DFT results

| Formula | Symmetry | Theory | Remark | Result |
|---|---|---|---|---|
| half-Heusler LiCdP | F-43m, cubic | LDA | - | conventional cell volume 212.3 Å³; number of formula units Z 4; volume per atom 17.69 Å³ |
| SrIr2Si2 (strontium iridium silicide) | I4/mmm, tetragonal | r2SCAN | - | conventional cell volume (Z = 2) 178.3 Å³ |
| Ca2Au9Ga3 | C222 | r2SCAN | - | conventional cell volume 528.1 Å³; number of atoms in the cell 28 |
| Cr2Mn | Cmcm | PBEsol | - | conventional cell volume (Z = 4) 130.7 Å³ |
| HgVAl4Se8 (mercury vanadium aluminum selenide) | F-43m, cubic | PBEsol | - | conventional cell volume 1238 Å³; number of atoms in the cell 56 |
| InAl4AsP4 | Imm2, orthorhombic | PBEsol | - | conventional cell volume 435.9 Å³; number of formula units Z 2 |
| ZrTaV2Ge2 (zirconium tantalum vanadium germanide) | P4mm, tetragonal | PBEsol | - | conventional cell volume (6 atoms) 93.70 Å³; volume per atom 15.62 Å³ |
| CoSb2 (cobalt antimonide) | Pnnm, orthorhombic | MACE-MPA-0 (machine-learned potential) | - | conventional cell volume 124.3 Å³; number of atoms in the cell 6; volume per atom 20.71 Å³ |
| Tl2HgSnTe4 (thallium mercury tin telluride) | I-42m, tetragonal | PBEsol | - | conventional cell volume (16 atoms) 499.2 Å³; volume per atom 31.20 Å³ |
| Ni6BSn2 | P-62m, hexagonal | PBE | - | conventional cell volume (9 atoms) 114.3 Å³; volume per atom 12.70 Å³ |
| Mg2CdBr6·12H2O | R-3, rhombohedral | r²SCAN+rVV10 | - | conventional cell volume (hexagonal axes, 135 atoms) 1611 Å³ |
| AgScP2Se6 | P-31c, trigonal | HSEsol | - | conventional cell volume 491.4 Å³; number of formula units Z 2 |
| Ti-Nb-Co compound TiNbCo4 | F-43m, cubic | r2SCAN | doubtful | conventional cell volume (Z = 4) 303.7 Å³ |
| ZnS | Pmmn | LDA | - | conventional cell volume (Z = 6) 245.0 Å³; volume per atom 20.42 Å³ |
| 7M weberite Ca2Ta2O7 | - | RPBE | - | conventional cell volume 4192 Å³; number of formula units Z 28 |
| Ga2NAs | P3m1, trigonal | revPBE+D3(BJ) | - | conventional cell volume 67.73 Å³; number of formula units Z 1 |
| CrOBr | Pmmn, orthorhombic | r²SCAN+U+rVV10 | - | conventional cell volume 104.4 Å³; number of formula units Z 2 |
| MoZrCN | P4mm, tetragonal | PET-OMat-S (machine-learned potential) | - | conventional cell volume 91.72 Å³; number of atoms in the cell 8 |
| BaCd | Pm-3m | RPBE | - | conventional cell volume 82.68 Å³; number of atoms in the cell 2 |
| MgCdSe2 (magnesium cadmium selenide) | P63mc, hexagonal | PBE | - | conventional cell volume 226.8 Å³; number of atoms in the cell 8 |
| Cu4Zn2SiGeS8 | C2, monoclinic | MACE-MPA-0 (machine-learned potential) | - | conventional cell volume 601.2 Å³; number of atoms in the cell 32 |
| cassiterite (SnO2) | - | PET-MAD-S 1.6 (machine-learned potential) | - | conventional cell volume (Z = 2) 72.51 Å³ |
| B20 CoSi | - | r2SCAN | - | conventional cell volume (Z = 4) 84.21 Å³ |
| HgAs2O6 | P-31m, trigonal | r2SCAN | - | conventional cell volume 103.5 Å³; number of formula units Z 1 |
| NaAlP2Se3S3 | P1, triclinic | LDA | - | conventional cell volume 214.1 Å³; number of formula units Z 1 |
| Hf3SiC2 | P63/mmc | r2SCAN | - | conventional cell volume (Z = 2) 174.1 Å³ |
| Cu4Hg2SiGeS8 | Pm, monoclinic | PET-OMAD-S (machine-learned potential) | - | conventional cell volume (16 atoms) 305.5 Å³ |
| Ca5YNi3O12 | C2 | r2SCAN | - | conventional cell volume (Z = 2) 491.8 Å³; volume per atom 11.71 Å³ |
| Ni-Sn compound Ni2Sn | P63/mmc, hexagonal | LDA | - | conventional cell volume 77.88 Å³; number of atoms in the cell 6 |
| Hf2Ni2Pd2InAl | P-4m2, tetragonal | r2SCAN | - | conventional cell volume 126.2 Å³; number of atoms in the cell 8; volume per atom 15.77 Å³ |
| ScZr3N4 (scandium zirconium nitride) | Cmmm, orthorhombic | rVV10 | - | conventional cell volume 194.8 Å³; number of formula units Z 2 |
| TaTiHf4Si4 (tantalum titanium hafnium silicide) | P4/m, tetragonal | r²SCAN+D3(BJ) | - | conventional cell volume 168.6 Å³; number of atoms in the cell 10; volume per atom 16.86 Å³ |